Computed values

compound, symmetry, functional, result
Cu2TeBr6, R-3, DFT-LDA, "unit cell volume (hexagonal axes, 27 atoms) 714.1 Å³; volume per atom 26.45 Å³"
NaBiTi2O6, P4mm, MACE-MPA-0 (machine-learned potential), unit cell volume (Z = 1) 135.6 Å³